Simulation summary

hafnium gold tin nitride (Hf₄AuSnN₂) in #187, neutral Hf-on-Sn antisite defect, 32-atom cell / GGA-PBEsol / density of states N(E) averaged over approximately EF ± 0.4 eV: 0.428 states/eV per atom
La2Ti2O7 in C2/m, holes / HSE06 + SOC / S at carrier concentration 1e+18 cm⁻³ and T = 900 K: 840 uV/K / S at carrier concentration 1e+19 cm⁻³ and T = 900 K: 642 uV/K / S at carrier concentration 1e+20 cm⁻³ and T = 900 K: 444 uV/K / S at carrier concentration 1e+21 cm⁻³ and T = 900 K: 250 uV/K
Al₂SeS₂ in #109, at 300 K / r2SCAN+rVV10 / lattice contribution to the thermal conductivity: 5.0 W/m·K / lattice thermal conductivity without isotope scattering: 5.1 W/m·K / phonon thermal conductivity for a grain size of 100 nm: 2.7 W/m·K / lattice thermal diffusivity (D_lat): 3.4 mm²/s / constant-volume heat capacity: 1.47 MJ/(m³ K) / heat-capacity-weighted anharmonic linewidth (% of frequency): 1.1
RbSr2LaBr8 in P2/m / HSE / calculated direct band gap: 5.20 eV / calculated fundamental gap including spin–orbit effects: 5.11 eV / calculated lowest direct bandgap including spin-orbit interaction: 5.14 eV
barium gadolinium copper telluride (BaGdCuTe₃) in #63 / r2SCAN+rVV10 and PBEsol / wavenumber of the highest-lying longitudinal polar phonon: 170 1/cm
Cu₈In₃Sn intermetallic in #160 / r²SCAN / absorptive part of the interband relative permittivity at 0.5 eV: 65 / absorptive part of the interband relative permittivity at 0.75 eV: 67 / absorptive part of the interband relative permittivity at 1 eV: 82 / absorptive part of the interband relative permittivity at 1.25 eV: 73 / absorptive part of the interband relative permittivity at 1.5 eV: 38 / absorptive part of the interband relative permittivity at 2 eV: 22
3R-GaSe, O incorporated on the Se sublattice, site 3a at 0 0 0.29, in the growth that favours it most / r2SCAN+rVV10 with HSE06 band edges / formation energy at the VBM for charge state 0: 0.92 eV / formation energy at the VBM for charge state -1: 3.08 eV / formation energy at the VBM for charge state -2: 4.82 eV
SrHfO₃ (010) deposited on monoclinic Al₂O₃ (100) / r2SCAN+rVV10 with HSE06 band edges / VBO (SrHfO₃ − Al₂O₃): -0.04 eV / CBO (SrHfO₃ − Al₂O₃): -0.94 eV
Bi₆TeO₁₂ in #2 / AMSET without the carriers' screening of phonons (r2SCAN's bands fitted to HSE06's, with spin-orbit coupling) / n-type carrier mobility at 900 K computed with AMSET: 2 cm² V⁻¹ s⁻¹ / maximum n-type power factor at 900 K (AMSET): 2.4 μW/(cm K²) / Seebeck coefficient calculated with AMSET at 900 K and an electron concentration of 10¹⁹ cm⁻³: -460 uV/K / peak n-type ZT at 900 K with an assumed lattice thermal conductivity: 0.20 / electron drift mobility along the second-best axis at T = 900 K from AMSET: 1 cm² V⁻¹ s⁻¹ / 1/τ_POP (electrons, pure crystal, 900 K): 796.8 per ps
lithium gold bromide (Li₄AuBr₅) in #160 / vdW-DF-cx (remark: without LO-TO splitting) / top zone-centre optical mode: 377 1/cm
sodium erbium oxide (NaErO₂) in #15, at 300 K / r²SCAN / κL along a in a single 100 nm grain: 3.5 W/m·K / κL along b in a single 100 nm grain: 3.4 W/m·K / c-axis κph within one 100 nm crystallite: 4.4 W/m·K
yttrium zirconium oxide (Y₃ZrO) in #221 / r²SCAN / G-modulus: 40.1 GPa / Young's modulus: 101 GPa / Poisson ratio: 0.26 / density: 5.32 g/cm3 / bulk modulus −V(∂P/∂V): 71.2 GPa / universal anisotropy factor AU: 1.3